Simulation summary

InNiNb (space group No. 216) by DFT (r2SCAN) -> shear modulus 74.1 GPa, Young's modulus 191 GPa, Poisson ratio (ν) 0.29, crystal density 8.36 g/cc, K 150 GPa, A^U 0.15
Al₅IrTi (space group No. 123) by DFT (r2SCAN) -> shear modulus 72.4 GPa, Young's modulus 183 GPa, Poisson ratio (ν) 0.26, crystal density 5.51 g/cc, K 128 GPa, A^U 0.18
SnGe (space group No. 186) by DFT (r2SCAN) -> shear modulus 36.3 GPa, Young's modulus 89.2 GPa, Poisson ratio (ν) 0.23, crystal density 5.53 g/cc, K 54.6 GPa, A^U 0.22
Mn₈Nb₃Ta (space group No. 1) by DFT (r2SCAN) -> shear modulus 97.4 GPa, Young's modulus 219 GPa, Poisson ratio (ν) 0.12, crystal density 8.56 g/cc, K 94.9 GPa, A^U 0.07
PbSi2Se2 (space group P-3m1) by r²SCAN+rVV10 -> shear modulus 30 GPa, Young's modulus 76 GPa
LaPaAl8C8 (space group P-1) by DFT (r2SCAN) -> shear modulus 106 GPa, Young's modulus 262 GPa
Sc2Pd2Sn (space group P4/mbm) by DFT (r2SCAN) -> shear modulus 36.1 GPa, Young's modulus 97.9 GPa, Poisson ratio (ν) 0.35, crystal density 7.39 g/cc, K 112 GPa, A^U 0.19
Sn₃ZnSr₃ (space group No. 12) by DFT (r2SCAN) -> shear modulus 26.9 GPa, Young's modulus 65.5 GPa, Poisson ratio (ν) 0.22, crystal density 5.20 g/cc, K 38.8 GPa, A^U 0.11
ZnCd₂MgTe₄ (space group No. 82) by r²SCAN+rVV10 -> shear modulus 16 GPa, Young's modulus 42 GPa
Be₂Fe₆H (space group No. 225) by DFT (r2SCAN) -> shear modulus 60 GPa, Young's modulus 162 GPa
B1 cerium phosphide by r²SCAN+rVV10 -> shear modulus 52.8 GPa, Young's modulus 125 GPa, Poisson ratio (ν) 0.18, crystal density 5.55 g/cc, K 65.6 GPa, A^U 0.84 [expt.: density 5.56 g/cm³ (X-ray)]
U3Pd3Sb4 (space group I-43d) by DFT (r2SCAN) -> shear modulus 44.6 GPa, Young's modulus 116 GPa, Poisson ratio (ν) 0.30, crystal density 10.8 g/cc, K 94.7 GPa, A^U 0.01